DFT results

At the HSE06 level, an interstitial F atom in amorphous La40O60 (remark: this method missed its lab check; a learned potential made the glass) shows a standard deviation of the site distribution of vertical levels for the 0 to -1 transition, referenced to the valence band top of 0.20 eV.